Calculated properties

tetragonal Sc4Pd5In (P4/mmm, tetragonal) was studied in r²SCAN, where its volume equals 17.8 Å³ per atom.

cubic Y3InN (Pm-3m, cubic) was studied in a learned potential, on slabs that it relaxed and DFT didn't, where its mean surface energy of the equilibrium shape, from slabs that a learned potential relaxed and DFT didn't equals 1.47 J/m², its share of the equilibrium shape on its main form of face, from slabs that a learned potential relaxed and DFT didn't equals 53 %, its flatness of the equilibrium shape, from slabs that a learned potential relaxed and DFT didn't equals 1, its elongation of the equilibrium shape, from slabs that a learned potential relaxed and DFT didn't equals 1 and its sphericity of the equilibrium shape, from slabs that a learned potential relaxed and DFT didn't equals 0.94.

Within r²SCAN, cubic potassium hydride (KH) (Fm-3m, cubic) is found to have a lattice thermal conductivity along a at 300 K by the Boltzmann equation in r2SCAN of 7.88 W/(m K), a lattice thermal conductivity along b at 300 K by the Boltzmann equation in r2SCAN of 7.88 W/(m K), a lattice thermal conductivity along c at 300 K by the Boltzmann equation in r2SCAN of 7.88 W/(m K), a free path beyond which half of the heat is carried at 300 K by the Boltzmann equation in r2SCAN of 27.7 nm, a mean lattice thermal conductivity with one isotope of each element at 300 K by the Boltzmann equation in r2SCAN of 8.22 W/(m K) and a share of the heat-carrying phonons' scattering that is by four-phonon collisions at 300 K by the Boltzmann equation in r2SCAN of 31.7 %.

orthorhombic LiSi3N4 (Pbcn, orthorhombic) was studied in r²SCAN, where its volume equals 10.4 Å³ per atom.

Within r²SCAN, Hf2ZnSi2 (C2/m) is found to have a colour CIELAB (L*) of 77, a colour CIELAB (a*) of 0.00, a colour CIELAB (b*) of 2 and a colour CIELAB (C*) of 2.

tetragonal YMg6Zr (P4/mmm, tetragonal) was studied in r²SCAN, where its states at the Fermi level equals 0.24 per eV per atom.

Within PBEsol, trigonal Hg3ZnSe2Te2 (P3m1, trigonal) is found to have a formation energy of -0.23 eV per atom.

Within HSE06, a S–vacancy defect pair (S_{O}–V_{Hf}) in monoclinic hafnium oxide (P21/c, monoclinic) (remark: the host may rearrange around S_O–v_Hf(+4); S_O–v_Hf can rearrange into a lower defect) is found to have a metastable transition level above valence band (+4/+3) of 3.99 eV and a metastable transition level below conduction band (+4/+3) of 1.70 eV.

Within r2SCAN+SOC, Fe6AlB2 (Immm) is found to have a spin magnetisation of 1.77 T.

Within r²SCAN, rhombohedral CaZnHf2N4 (R-3m, rhombohedral) is found to have a density of 8.80 g/cm³, an energy above competing phases of 145 meV/atom and a cohesive energy of 5.78 eV/atom.

triclinic K4(H3AsO4)(HSO4)2(SO4) (P-1, triclinic) was studied in r²SCAN, where its electron mass (at 8° from [01−1]) equals 0.98 m_e, its electron mass (at 9° from a) equals 1.0 m_e and its electron mass (at 12° from [1−1−1]) equals 1.2 m_e.

Within r²SCAN, Hf2Fe9Ge4Si2 (R-3m) is found to have a formation energy of -0.28 eV per atom.